First-principles data

| crystal | symmetry | case | functional | energy relative to the I-42m order with 100% unlike pairs [meV/atom] |
|---|---|---|---|---|
| CdK2SiTe4 | I-42m, #121 | ordered, space group I-42m, 33% unlike pairs | DFT-PBEsol | 64.89 |